Simulation summary

With r2SCAN+rVV10, we obtain for the KGdS2(10-14) surface in R-3m, no. 166 (terminated by S over KGd) a Gd magnetic moment (topmost sites, within atomic spheres) of 6.96 μB. With r2SCAN, we obtain for the NaCuF3(111) surface in P2_1/c, no. 14 (terminated by 2 F over F) a Cu magnetic moment (topmost sites, within atomic spheres) of 0.71 μB. Calculations on the ZnMn2Te4(111) surface in Fd-3m, no. 227 (terminated by a half layer of Mn over Zn) with r2SCAN+rVV10 yield a Mn magnetic moment (topmost sites, within atomic spheres) of 4.33 μB. Calculations on the V2Se(001) surface in C2/m, no. 12 (terminated by VSe over Se) with r2SCAN yield a V magnetic moment (topmost sites, within atomic spheres) of 1.64 μB. With r2SCAN, we obtain for the (10-11) surface of Sr2Rh3Ir in R-3m (ending in half a plane of Rh over Sr) an Ir magnetic moment (topmost sites, within atomic spheres) of 0.25 μB. With r2SCAN, we obtain for the Co6Ge2B(011) surface in Amm2, no. 38 (terminated by Co over Ge) a Co magnetic moment (topmost sites, within atomic spheres) of 1.96 μB. With r2SCAN, we obtain for the A15 V3Ga(111) surface (terminated by a half layer of V over Ga) a V magnetic moment (topmost sites, within atomic spheres) of 1.94 μB. With r2SCAN, we obtain for the AgPdF6(111) surface in P-1, no. 2 (terminated by 0.5 F (out of AgPdF2) over a half layer of F, a half layer of AgPdF2, a half layer of F, 2 F, AgPdF1.5 (out of AgPdF2) and 2 F) an Ag magnetic moment (topmost sites, within atomic spheres) of 0.41 μB. Calculations on the epsilon-Fe2N(11-21) surface (terminated by a half layer of N over 3 Fe) with r2SCAN yield a Fe magnetic moment (topmost sites, within atomic spheres) of 2.58 μB. With r2SCAN+U, we obtain for the Co(VO)2(PO4)2(010) surface in P2_1/c, no. 14 (terminated by a half layer of O over V) a V magnetic moment (topmost sites, within atomic spheres) of 0.73 μB and a Co magnetic moment (topmost sites, within atomic spheres) of 2.52 μB. Calculations on the Y2CuFeO6(010) surface in P2_1/c, no. 14 (terminated by 2 O over Y) with r2SCAN+U yield a Cu magnetic moment (topmost sites, within atomic spheres) of 0.14 μB and a Fe magnetic moment (topmost sites, within atomic spheres) of 3.66 μB. Calculations on the (100) surface of Ni2SiO4 in Fd-3m (ending in half a plane of Ni2O4 over Si, Ni2O4, Si, Ni2O4, Si, Ni2O4 and Si) with r2SCAN+U yield a Ni magnetic moment (topmost sites, within atomic spheres) of 1.53 μB. Calculations on the (110) surface of La2NiO4 in Cmce (ending in half a plane of Ni over La) with r2SCAN+U yield a Ni magnetic moment (topmost sites, within atomic spheres) of 1.44 μB. With r2SCAN, we obtain for the Fe2MoAl(110) surface in Fm-3m, no. 225 (terminated by Fe2MoAl over Fe2MoAl) a Fe magnetic moment (topmost sites, within atomic spheres) of 2.71 μB. With r2SCAN+U+rVV10, we obtain for the CsNiCl3(21-30) surface in P6_3/mmc, no. 194 (terminated by Cl over Cl, Cs and Cl) a Ni magnetic moment (topmost sites, within atomic spheres) of 1.67 μB. Calculations on the SrFe3(P2O7)2(100) surface in P2_1/c, no. 14 (terminated by a half layer of FeO2 over O) with r2SCAN+U yield a Fe magnetic moment (topmost sites, within atomic spheres) of 3.25 μB.